Computed values

With r2SCAN+rVV10, we obtain for Cl4HgN2Ti2 [P21/c] a total magnetic moment of 0.00 μB/formula unit.
Calculations on CdI2-type Br2Fe with PBEsol (remark: other calculations of this phase find no net moment) yield a magnetic moment of 4.00 μB/formula unit.
With r2SCAN+U, we obtain for AlBO6SiV [C2] a magnetic moment of 0.00 μB/formula unit.
Calculations on Zr3O7 [Pmmn] with r2SCAN+rVV10 yield a net magnetisation per formula unit of 0.00 Bohr magnetons.